Calculated properties

Calculations on UO2(SeO3) (uranyl selenite) (P21/m) with r²SCAN+rVV10 yield an exfoliation energy per unit area of 27.0 meV/Å² and an exfoliation energy per unit area without the van der Waals term of 12.1 meV/Å².